* NaLiNpS3 (P21/m): r²SCAN nearest neighbours (Li–S) 2.56 Å, nearest neighbours (Np–S) 2.58 Å, nearest neighbours (Na–S) 2.81 Å
* Li3MnS6Y2 (P-1, #2): r2SCAN shifted to the HSE06 gap refractive index at long wavelengths 2.56, electronic permittivity 6.53, refractive index at 589 nm 2.68, birefringence at long wavelengths 0.282, birefringence at 589 nm 0.504, onset of direct absorption at 1 per μm 1.17 eV